Computed values

Within DFT (r2SCAN), Pd6AgAu (space group C2/m, no. 12) is found to have an elastic constant (C44) of 73.6 GPa, an elastic constant (C55) of 42.3 GPa, an elastic constant (C66) of 72.1 GPa, an elastic constant (C15) of -20.5 GPa, an elastic constant (C25) of -1.6 GPa and an elastic constant (C35) of 24.4 GPa.
A (11-20)-oriented surface of Co3Zn (space group R-3m, no. 166) (6.3-Å-thick slab) was studied in DFT (r2SCAN), where its density of states within about 0.2 eV of the Fermi level equals 0.651 states/eV per atom, its spin polarisation near the Fermi level equals -46.10 % and its largest spin moment on one atom equals 2.085 μB.
Within DFT (r2SCAN), BaPt2Sn2 (space group C2/m, no. 12) is found to have a states at Fermi level with spin-orbit coupling of 0.35 per eV per atom.
KHoMo2O8 (space group Pbcn, no. 60) was studied in DFT (r2SCAN), where its distance to the next valence band equals 0.00 eV.